DFT results

Q: What does LDA give for MgBeSnPbP2As2 (P1) (remark: doubtful: it includes the strain energy of another functional's geometry)?
A: The mixing energy relative to MgBeSn2P2As2 and MgBePb2P2As2 in the P1 structure is -4.676 meV/atom.